Computed values

## Nb5Mo4Rh (P4/mmm)
r2SCAN results
(ρλ)_max (worst transport axis): 18.0 ×10⁻¹⁶ Ω m²

## kurgantaite SrCaB5O9Cl·H2O
r2SCAN results
longitudinal piezoelectric e constant maximised over direction: 1.02 C m⁻²
maximum longitudinal piezoelectric strain coefficient: 9.8 pC/N
maximum shear piezoelectric charge constant: 18.6 pC/N
absolute value of the hydrostatic piezoelectric charge coefficient: 6.5 pC/N
max. longitudinal piezo voltage constant g: 111 mV m/N
highest electromechanical coupling constant K² (thickness mode): 10.0 %

## Ruddlesden-Popper distrontium stannate (I4/mmm), tin-on-strontium antisite defect
r2SCAN with HSE06 band edges results
remark: further charges may be stable
zero-phonon line energy E_ZPL for capture of a hole by the defect with charge +1: 2.67 eV
reorganization energy for hole capture by the q = +1 defect: 1.34 eV
average phonon energy ⟨ħω⟩ for hole trapping at a defect of charge +1: 46 meV
lower-bound estimate of the Huang–Rhys parameter S for hole trapping in charge state +1: 29.0
classical activation energy for non-radiative capture of a hole by the defect with charge +1: 0.33 eV
peak photon energy emitted if hole capture by the +1 charge state is radiative: 1.33 eV

## Rb2NaNpS4 (P2/m)
r2SCAN+rVV10 results
electron density-of-states effective mass: 8.0 m_e
effective DOS Nc (T = 300 K): 5.7e+20 per cm³
CB1–CB2 separation within the CBM spin channel: 0.00 eV
hole effective mass: 3.5 m_e
mh* (DOS): 5.9 m_e
effective density of states for holes at room temperature: 3.6e+20 per cm³

## FePd2O6 (P-31m)
r2SCAN+rVV10 results
average electron effective mass: 1.40 m_e

## double perovskite Ba2DySbO6, missing dysprosium atom, in the growth that favours it most
r2SCAN with HSE06 band edges results
remark: further charges may be stable
defect formation energy at the valence band maximum (q = +1): 3.14 eV
defect formation energy at the valence band maximum (q = 0): 4.43 eV
defect formation energy at the valence band maximum (q = -1): 6.31 eV
defect formation energy at the valence band maximum (q = -2): 6.77 eV
defect formation energy at the valence band maximum (q = -3): 8.04 eV

## SnSiO3 (R-3), electron carriers
r2SCAN with spin–orbit coupling results
max. power factor/τ (T = 300 K): 19 ×10¹⁰ W/(m K² s)
max. power factor/τ (T = 600 K): 38 ×10¹⁰ W/(m K² s)
max. power factor/τ (T = 900 K): 55 ×10¹⁰ W/(m K² s)

## In2GaSb3 (P3m1)
PET-OMat-S (machine-learned potential) results
B0: 38 GPa

## Ba8Pd4TeS3 (C2/m)
HSE06 results
volume: 35 Å³/atom

## HfZrS3Se (C2/m), sheet, 3 layers
WC results
surface ionization potential (IP): 6.0 eV

## MgLu2O4 (Imma)
DD-RSH-CAM results
theoretical energy band gap: 6.8 eV

## (10-10)-oriented PdPt3Cu2 surface (P-3m1), terminated by PtCu over PdPt
r2SCAN results
sphere-integrated magnetic moment of the topmost palladium atoms: 0.17 μB

## Y2PdZn2 (C2/m)
r2SCAN results
elastic constant C11: 112 GPa
elastic constant C12: 68.2 GPa
elastic constant C13: 57.8 GPa
elastic constant C22: 103 GPa
elastic constant C23: 75.5 GPa
elastic constant C33: 94.5 GPa

## Ru4Cu3Al3 (Cm)
PET-OMat-S (machine-learned potential) results
softest optical mode frequency at q = 0 (negative if unstable): 63.22 cm^-1

## calcium metavanadate (CaV2O6) (C2/c)
PET-OMAD-S+D3(BJ) (machine-learned potential) results
shear modulus (VRH average): 17.55 GPa
Hill-averaged Young's modulus: 44.85 GPa
ν_VRH: 0.278
speed of sound (longitudinal, polycrystalline): 4.469 km s⁻¹
shear sound speed (polycrystalline): 2.480 km s⁻¹
Debye temperature ΘD from the average sound velocity: 330.7 K

## N2H9InP2O8 (Fdd2), neutral missing hydrogen atom, site 8a at 0 0 0.72, H-rich
r2SCAN results
unrelaxed formation energy E_f: 2.79 eV
change in net magnetisation: 1 μB

## MoTi2C (Cmcm)
r2SCAN results
volume: 13 Å³/atom

## (310)-oriented In3BrCl3 surface (Pm-3m)
r2SCAN+rVV10 results
specific surface energy: 0.0 J m-2

## BaSr2Tc3O9 (I4/mmm)
HSE06 results
volume: 13 Å³/atom

## Nb6ZnIn (Cmmm)
r2SCAN results
bare plasma frequency ωpl: 4.24 eV
root-mean-square Fermi velocity: 4.53 ×10⁵ m/s
ρλ: 13.2 ×10⁻¹⁶ Ω m²
minimum plasma frequency: 3.72 eV
highest plasma frequency ωp in any direction: 5.01 eV
ρ0λ along the best axis: 9.57 ×10⁻¹⁶ Ω m²

## ScYPt2 (P4/mmm)
HSE06 results
volume: 19 Å³/atom

## Pd5Ag2Te (I4mm), +2.4% uniaxial strain along [001]
r2SCAN results
density of electronic states g(E) within roughly 0.2 eV on either side of the Fermi level: 0.413 states/eV per atom
elastic strain energy: 1.818 meV/atom
σ_uniaxial (tensile > 0): 1.304 GPa

## Sr2Ir3PtAs4 (P-4m2)
r2SCAN results
DOS at EF with SOC: 0.50 per eV per atom

## CaCuAs2O7 (P2_1/c)
PBEsol results
magnetic moment per atom: 0.0 Bohr magnetons per atom

## Cd3In (Pm-3m)
r2SCAN results
Im ε_inter at ħω = 3 eV: 3.5
Im ε_inter at ħω = 5 eV: 0.70

## largely disordered CdPt on amorphous HfSiO4 with 7 O/nm² between them
r2SCAN with HSE06 band edges results
remark: a learned potential made the glass; doubtful
hole injection barrier: 2.984 eV

## SrBi3Fe3TiO12 (R3)
r2SCAN+U results
Sr-site Vzz: 4.61 ×10²¹ V/m²
(Vxx − Vyy)/Vzz at the Sr site: 0.00
Sr quadrupolar coupling constant CQ (absolute value): 34.0 MHz
highest NQR transition frequency for Sr: 5.67 MHz
Ti-site Vzz: 1.96 ×10²¹ V/m²
(Vxx − Vyy)/Vzz at the Ti site: 0.00

## C12H22N2O2S2 (P-1)
r2SCAN+rVV10 results
root-mean-square displacement of C along one axis at 0 K: 0.071 Å
root-mean-square displacement of H along one axis at 0 K: 0.144 Å
root-mean-square displacement of O along one axis at 0 K: 0.081 Å
root-mean-square displacement of N along one axis at 0 K: 0.066 Å
root-mean-square displacement of S along one axis at 0 K: 0.070 Å

## NaLiInGaS4 (I-4)
HSE06 results
average electron effective mass: 0.32 m_e

## Y6Ni2Ru (Immm)
r2SCAN results
average Bader charge of Y: 1.17 e
average Bader charge of Ni: -1.80 e
average Bader charge of Ru: -2.89 e

## Mo3Cr2 (P4/mmm)
SevenNet-l3i5 (machine-learned potential) results
ΔHf: 0.0 eV/atom

## dicopper tin trisulfide (Cu2SnS3) (Imm2)
PBEsol+D3(BJ) results
theoretical energy band gap: 0.0 eV